| formula | space group | method | remark | result |
|---|---|---|---|---|
| Hf3InH2 | Ama2, #40 | r2SCAN+rVV10 | - | unit cell volume (24 atoms) 363.6 Å³ |
| La2AlSi | Pmc21 | DFT (r2SCAN) | - | unit cell volume (Z = 2) 220.7 Å³ |
| Na3In2CoO6 | C2/m, #12 | DFT (PBEsol) | - | unit cell volume 273.9 Å³; number of formula units Z 2; volume per atom 11.41 Å³ |
| Cd4Ta2O9 | P-3c1 | hybrid DFT (HSE06) | - | unit cell volume (30 atoms) 391.2 Å³; volume per atom 13.04 Å³ |
| CaBeSe2 | I-42d, #122 | DFT (PBEsol) | - | unit cell volume 340.7 Å³; number of formula units Z 4 |
| La2Pt4InGe3 | P-4m2, #115 | DFT (r2SCAN) | - | unit cell volume (10 atoms) 202.3 Å³; volume per atom 20.23 Å³ |
| CdZn4Se4Te | R3m, #160 | hybrid DFT (HSE06) | - | unit cell volume (hexagonal axes) 760.8 Å³; number of formula units Z 3; volume per atom 25.36 Å³ |
| ThRh3Ag2 | P-3m1, #164 | DFT (r2SCAN) | - | unit cell volume (Z = 4) 416.6 Å³; volume per atom 17.36 Å³ |
| SrOF | C2/m, #12 | DFT (PBEsol) | - | unit cell volume (Z = 4) 184.8 Å³ |
| Mn5Ir | Amm2, #38 | DFT (r2SCAN) | - | unit cell volume (12 atoms) 133.7 Å³ |
| NaCl-type cadmium(II) selenide | - | DFT (r2SCAN) | - | unit cell volume (8 atoms) 184.3 Å³ |
| Pt3PdGeSi3 | Pm, #6 | SevenNet-0 (machine-learned potential) | - | unit cell volume (Z = 1) 125.9 Å³ |
| lanthanum scandium oxide | Imma, #74 | DFT (r2SCAN) | - | unit cell volume (Z = 4) 266.2 Å³ |
| Hf3PbB | Pm-3m | r2SCAN+rVV10 | - | unit cell volume (5 atoms) 96.35 Å³; volume per atom 19.27 Å³ |
| Al7BSb8 | Imm2 | DFT (PBEsol) | - | unit cell volume (Z = 2) 936.0 Å³ |
| LiBiSe2 | R-3m, #166 | r2SCAN+rVV10 | - | unit cell volume (hexagonal axes) 286.2 Å³; number of atoms in the cell 12 |
| PbSi3 | R3m | SevenNet-0 (machine-learned potential) | doubtful: it relaxed to a cell whose proportions differ from the given one's by over 8% | unit cell volume (hexagonal axes, Z = 3) 302.2 Å³ |
| PbTaS2 | P-6m2, #187 | optB86b-vdW | - | unit cell volume (4 atoms) 82.04 Å³; volume per atom 20.51 Å³ |
| Ac2MgGeO6 | Fm-3m | DFT (r2SCAN) | - | unit cell volume 488.8 Å³; number of formula units Z 4 |
| Hf5SiN8 | I-4, #82 | DFT (PBE) | - | unit cell volume (Z = 2) 367.7 Å³ |
| V2Cu2C | R-3m | optB86b-vdW | - | unit cell volume (hexagonal axes) 173.5 Å³; number of formula units Z 3; volume per atom 11.57 Å³ |
| W5MoNi2 | P-4m2, #115 | EAM (force field) | - | unit cell volume 123.8 Å³; number of formula units Z 1 |
| YSc3O6 | Ia-3, #206 | DFT (r2SCAN) | - | unit cell volume (Z = 8) 1010 Å³ |
| Sr3Ca3V5O15 | P1, #1 | PBE+U | - | unit cell volume 347.4 Å³; number of formula units Z 1 |